[r2SCAN meta-GGA] YZrIr (space group #189): permittivity at 633 nm (ε1) = 1.4, permittivity at 633 nm (ε2) = 16
[r2SCAN+rVV10] ZnSe (110) (F-43m)/Ba4Sb2O (001) (I4/mmm) interface: work of separation = 0.498 J/m², shortest distance across = 2.52 Å, interface dipole = 1.48 eV
[DFT (PBEsol)] Rb2Li2GeO4 (space group C2/m): mean electronic relative permittivity = 3.706, long-wavelength refractive index (mean over directions) = 1.925
[r2SCAN+rVV10] PdTeI (space group #131): resistivity times mean free path along worst axis = 138 ×10⁻¹⁶ Ω m²